Simulation summary

| compound | symmetry | functional | difference between the direct and fundamental band gaps (HSE06+SOC) [eV] | decrease in the HSE06 bandgap on including SOC [eV] |
|---|---|---|---|---|
| BiAsSe | Pnma | HSE06 with spin-orbit coupling | 0.29 | -0.06 |